DFT results

When CsBiGeS4 [P21/c] is calculated with r2SCAN meta-GGA, the conventional cell volume is 832.2 Å³ and the number of atoms in the cell is 28.

When ZrRhAs [F-43m] is calculated with r2SCAN meta-GGA, the volume of the conventional unit cell (12 atoms) is 223.9 Å³.